DFT results

- PuI2 in P63mc: r2SCAN+rVV10 electrons per atom (filled shells, Pu 6d) 2.0, electrons per atom (filled shells, Pu 5f) 5.7, band centre from the Fermi level (filled shells, Pu 5f) -0.97 eV, electrons per atom (filled shells, I 5p) 5.1, band centre from the Fermi level (filled shells, I 5p) -4.29 eV